First-principles data

Task: estimate the r2SCAN+U, at the ground state's structure result for LiSrGaN2 in C2/m.
Answer: estimated depth of the Ce³⁺ 5d level below the conduction band edge 0.39 eV